Simulation summary

Ba2Fe3PdAs4 (space group P42/mcm), double counting: fixed, bands: r2scan, kelvin: 600 by r²SCAN+DMFT at 600 K with a fixed double counting, paramagnetic => DMFT bandgap E_g in the PM phase 0.0 eV, largest long-lived local moment of the paramagnet along a single axis from dynamical mean-field theory 1.30 μ_B, largest single-axis instantaneous local moment from dynamical mean-field theory 2.22 μ_B
Rb₆Ti₇Te₁₄ (space group No. 146) by r²SCAN+DMFT at 600 K with a fixed double counting, paramagnetic => DMFT bandgap E_g in the PM phase 0.0 eV, largest single-axis instantaneous local moment from dynamical mean-field theory 1.58 μ_B, largest long-lived local moment of the paramagnet along a single axis from dynamical mean-field theory 0.69 μ_B
Ti₁₁Co₂NiC₁₁ (space group No. 123), j: 0.75, double counting: fixed, bands: pbesol, kelvin: 600 by PBEsol+DMFT at 600 K with J = 0.75 eV and a fixed double counting, paramagnetic => DMFT bandgap E_g in the PM phase 0.0 eV, correlation-induced mass enhancement calculated with DMFT 2.20, DMFT Sommerfeld coefficient per mole of formula units 85.7 mJ/(mol K²), largest long-lived local moment of the paramagnet along a single axis from dynamical mean-field theory 0.91 μ_B, largest single-axis instantaneous local moment from dynamical mean-field theory 1.57 μ_B
MnNi₄Al₆ (space group No. 71), double counting: fixed, bands: pbesol, kelvin: 600 by PBEsol+DMFT at 600 K with a fixed double counting, paramagnetic => DMFT bandgap E_g in the PM phase 0.0 eV, largest long-lived local moment of the paramagnet along a single axis from dynamical mean-field theory 1.66 μ_B, largest single-axis instantaneous local moment from dynamical mean-field theory 2.37 μ_B
Ti₃Ir₃Al₂ (space group No. 123), double counting: fixed, bands: r2scan, kelvin: 600 by r²SCAN+DMFT at 600 K with a fixed double counting, paramagnetic => DMFT bandgap E_g in the PM phase 0.0 eV, correlation-induced mass enhancement calculated with DMFT 1.18, DMFT Sommerfeld coefficient per mole of formula units 12.3 mJ/(mol K²), DMFT persistent local moment 0.27 μ_B, DMFT local moment μ_loc (instantaneous) 1.639 μ_B
Cr8GaGe3C4 (space group Pmm2) by PBEsol+DMFT at 600 K with a fixed double counting, paramagnetic => DMFT bandgap E_g in the PM phase 0.0 eV, correlation-induced mass enhancement calculated with DMFT 1.70, DMFT Sommerfeld coefficient per mole of formula units 62.6 mJ/(mol K²), largest single-axis instantaneous local moment from dynamical mean-field theory 2.10 μ_B, largest long-lived local moment of the paramagnet along a single axis from dynamical mean-field theory 0.70 μ_B
Ti₇Mn₈AlH₂ (space group No. 123), double counting: fixed, bands: r2scan, kelvin: 600 by r²SCAN+DMFT at 600 K with a fixed double counting, paramagnetic => DMFT bandgap E_g in the PM phase 0.0 eV, largest long-lived local moment of the paramagnet along a single axis from dynamical mean-field theory 1.19 μ_B, largest single-axis instantaneous local moment from dynamical mean-field theory 2.23 μ_B
Zr4Ti3 (space group P-6), double counting: fixed, bands: pbesol, kelvin: 600 by PBEsol+DMFT at 600 K with a fixed double counting, paramagnetic => DMFT bandgap E_g in the PM phase 0.0 eV, correlation-induced mass enhancement calculated with DMFT 1.13, DMFT Sommerfeld coefficient per mole of formula units 21.3 mJ/(mol K²), largest long-lived local moment of the paramagnet along a single axis from dynamical mean-field theory 0.18 μ_B, largest single-axis instantaneous local moment from dynamical mean-field theory 1.68 μ_B
hexagonal Mn₅Si₃ (space group No. 193) by PBEsol+DMFT at 600 K with a fixed double counting, paramagnetic => DMFT bandgap E_g in the PM phase 0.0 eV, largest single-axis instantaneous local moment from dynamical mean-field theory 3.04 μ_B, largest long-lived local moment of the paramagnet along a single axis from dynamical mean-field theory 2.63 μ_B; vs lab value: band gap 0 eV (metallic, no gap)
Mn2Fe5Al (space group P4/mmm), double counting: fixed, bands: pbesol, kelvin: 600 by PBEsol+DMFT at 600 K with a fixed double counting, paramagnetic => DMFT bandgap E_g in the PM phase 0.0 eV, DMFT persistent local moment 2.76 μ_B, largest single-axis instantaneous local moment from dynamical mean-field theory 3.12 μ_B
Cr₃N₂ (space group No. 139), double counting: fixed, bands: r2scan, kelvin: 600 by r²SCAN+DMFT at 600 K with a fixed double counting, paramagnetic => DMFT bandgap E_g in the PM phase 0.0 eV, largest long-lived local moment of the paramagnet along a single axis from dynamical mean-field theory 1.45 μ_B, largest single-axis instantaneous local moment from dynamical mean-field theory 2.29 μ_B
Co₂NiGa₂ (space group No. 139), double counting: fixed, bands: r2scan, kelvin: 600 by r²SCAN+DMFT at 600 K with a fixed double counting, paramagnetic => DMFT bandgap E_g in the PM phase 0.0 eV, largest long-lived local moment of the paramagnet along a single axis from dynamical mean-field theory 0.69 μ_B, largest single-axis instantaneous local moment from dynamical mean-field theory 1.52 μ_B
FeCo₈ (space group No. 139) by PBEsol+DMFT at 600 K with a fixed double counting, paramagnetic => DMFT bandgap E_g in the PM phase 0.0 eV, largest single-axis instantaneous local moment from dynamical mean-field theory 2.46 μ_B, largest long-lived local moment of the paramagnet along a single axis from dynamical mean-field theory 1.90 μ_B
LiPd7 (space group Fm-3m), double counting: fixed, bands: r2scan, kelvin: 600 by r²SCAN+DMFT at 600 K with a fixed double counting, paramagnetic => DMFT bandgap E_g in the PM phase 0.0 eV, correlation-induced mass enhancement calculated with DMFT 1.20, DMFT Sommerfeld coefficient per mole of formula units 32.5 mJ/(mol K²), largest long-lived local moment of the paramagnet along a single axis from dynamical mean-field theory 0.10 μ_B, largest single-axis instantaneous local moment from dynamical mean-field theory 0.66 μ_B
Ti₃Mn₃N (space group No. 227), double counting: fixed, bands: pbesol, kelvin: 600 by PBEsol+DMFT at 600 K with a fixed double counting, paramagnetic => DMFT bandgap E_g in the PM phase 0.0 eV, correlation-induced mass enhancement calculated with DMFT 1.44, DMFT Sommerfeld coefficient per mole of formula units 11.7 mJ/(mol K²), largest long-lived local moment of the paramagnet along a single axis from dynamical mean-field theory 0.53 μ_B, largest single-axis instantaneous local moment from dynamical mean-field theory 2.08 μ_B
HfNbMn₃Al (space group No. 186), double counting: fixed, bands: r2scan, kelvin: 600 by r²SCAN+DMFT at 600 K with a fixed double counting, paramagnetic => DMFT bandgap E_g in the PM phase 0.0 eV, largest long-lived local moment of the paramagnet along a single axis from dynamical mean-field theory 0.86 μ_B, largest single-axis instantaneous local moment from dynamical mean-field theory 2.22 μ_B
Ni8GeSi2 (space group Immm) by PBEsol+DMFT at 600 K with a fixed double counting, paramagnetic => DMFT bandgap E_g in the PM phase 0.0 eV, correlation-induced mass enhancement calculated with DMFT 1.35, DMFT Sommerfeld coefficient per mole of formula units 14.6 mJ/(mol K²), largest single-axis instantaneous local moment from dynamical mean-field theory 0.99 μ_B, largest long-lived local moment of the paramagnet along a single axis from dynamical mean-field theory 0.07 μ_B
MnZnSb (space group P21/m) by PBEsol+DMFT at 600 K with a fixed double counting, paramagnetic => DMFT bandgap E_g in the PM phase 0.0 eV, largest single-axis instantaneous local moment from dynamical mean-field theory 3.40 μ_B, largest long-lived local moment of the paramagnet along a single axis from dynamical mean-field theory 3.18 μ_B
B2 CoAl (space group Pm-3m), double counting: fixed, bands: r2scan, kelvin: 600 by r²SCAN+DMFT at 600 K with a fixed double counting, paramagnetic => DMFT bandgap E_g in the PM phase 0.0 eV, correlation-induced mass enhancement calculated with DMFT 1.37, DMFT Sommerfeld coefficient per mole of formula units 1.8 mJ/(mol K²), DMFT persistent local moment 0.13 μ_B, DMFT local moment μ_loc (instantaneous) 1.282 μ_B; vs lab value: CoAl (Pm-3m): band gap 0 eV (metallic, no gap)
ordered NiCoSe₀.₅S₃.₅ (space group No. 1) by r²SCAN+DMFT at 600 K with a fixed double counting, paramagnetic => DMFT bandgap E_g in the PM phase 0.0 eV, largest long-lived local moment of the paramagnet along a single axis from dynamical mean-field theory 0.70 μ_B
CrRu4Ga3 (space group I4/mmm), double counting: fixed, kelvin: 600 by PBEsol+DMFT at 600 K with a fixed double counting, paramagnetic => DMFT bandgap E_g in the PM phase 0.0 eV, correlation-induced mass enhancement calculated with DMFT 1.80, DMFT Sommerfeld coefficient per mole of formula units 46.9 mJ/(mol K²), largest long-lived local moment of the paramagnet along a single axis from dynamical mean-field theory 1.70 μ_B, largest single-axis instantaneous local moment from dynamical mean-field theory 2.46 μ_B
Ni₅B₂ (space group No. 15), u: 8.5, double counting: fixed, bands: r2scan, kelvin: 600 by r²SCAN+DMFT at 600 K with U = 8.5 eV and a fixed double counting, paramagnetic => DMFT bandgap E_g in the PM phase 0.0 eV, correlation-induced mass enhancement calculated with DMFT 1.32, DMFT Sommerfeld coefficient per mole of formula units 9.3 mJ/(mol K²), largest long-lived local moment of the paramagnet along a single axis from dynamical mean-field theory 0.06 μ_B, largest single-axis instantaneous local moment from dynamical mean-field theory 1.02 μ_B
C15 HfCo2 (space group Fd-3m) by r²SCAN+DMFT at 600 K with a fixed double counting, paramagnetic => DMFT bandgap E_g in the PM phase 0.0 eV, correlation-induced mass enhancement calculated with DMFT 1.35, largest single-axis instantaneous local moment from dynamical mean-field theory 1.44 μ_B, largest long-lived local moment of the paramagnet along a single axis from dynamical mean-field theory 0.22 μ_B
Hf2VMn3 (space group P63/mmc), double counting: fixed, kelvin: 600 by r²SCAN+DMFT at 600 K with a fixed double counting, paramagnetic => DMFT bandgap E_g in the PM phase 0.0 eV
Ce₃Ni₆Ga₅ (space group No. 71) by r²SCAN+DMFT at 600 K with a fixed double counting and no 4f levels on trivalent Ce, paramagnetic => DMFT bandgap E_g in the PM phase 0.0 eV, DMFT local moment μ_loc (instantaneous) 1.001 μ_B, correlation-induced mass enhancement calculated with DMFT 1.17, DMFT persistent local moment 0.08 μ_B
TlNbSe2 (space group P-6m2) by r²SCAN+DMFT at 600 K with a fixed double counting, paramagnetic => DMFT bandgap E_g in the PM phase 0.0 eV, correlation-induced mass enhancement calculated with DMFT 1.04, DMFT local moment μ_loc (instantaneous) 1.684 μ_B, DMFT persistent local moment 0.08 μ_B
LaMnGa₃ (space group No. 221), j: 0.82, double counting: fixed, bands: pbesol, kelvin: 600 by PBEsol+DMFT at 600 K with J = 0.82 eV and a fixed double counting, paramagnetic => DMFT bandgap E_g in the PM phase 0.0 eV, correlation-induced mass enhancement calculated with DMFT 1.84, DMFT Sommerfeld coefficient per mole of formula units 9.9 mJ/(mol K²), largest long-lived local moment of the paramagnet along a single axis from dynamical mean-field theory 1.04 μ_B, largest single-axis instantaneous local moment from dynamical mean-field theory 2.24 μ_B
CoNiPd₂Cu (space group No. 107), double counting: fixed, bands: r2scan, kelvin: 600 by r²SCAN+DMFT at 600 K with a fixed double counting, paramagnetic => DMFT bandgap E_g in the PM phase 0.0 eV, largest long-lived local moment of the paramagnet along a single axis from dynamical mean-field theory 1.40 μ_B, largest single-axis instantaneous local moment from dynamical mean-field theory 1.80 μ_B
Fe₉ZnAl₁₇ (space group No. 107), double counting: fixed, bands: r2scan, kelvin: 600 by r²SCAN+DMFT at 600 K with a fixed double counting, paramagnetic => DMFT bandgap E_g in the PM phase 0.0 eV, correlation-induced mass enhancement calculated with DMFT 1.11, DMFT Sommerfeld coefficient per mole of formula units 15.9 mJ/(mol K²), largest long-lived local moment of the paramagnet along a single axis from dynamical mean-field theory 0.09 μ_B, largest single-axis instantaneous local moment from dynamical mean-field theory 1.55 μ_B
La₂Co₃ (space group No. 64), double counting: fixed, bands: pbesol, kelvin: 600 by PBEsol+DMFT at 600 K with a fixed double counting, paramagnetic => DMFT bandgap E_g in the PM phase 0.0 eV, correlation-induced mass enhancement calculated with DMFT 2.10, DMFT Sommerfeld coefficient per mole of formula units 62.0 mJ/(mol K²), largest long-lived local moment of the paramagnet along a single axis from dynamical mean-field theory 0.63 μ_B, largest single-axis instantaneous local moment from dynamical mean-field theory 1.57 μ_B
MoCo (space group No. 67), double counting: fixed, bands: r2scan, kelvin: 600 by r²SCAN+DMFT at 600 K with a fixed double counting, paramagnetic => DMFT bandgap E_g in the PM phase 0.0 eV, largest long-lived local moment of the paramagnet along a single axis from dynamical mean-field theory 0.72 μ_B, largest single-axis instantaneous local moment from dynamical mean-field theory 1.73 μ_B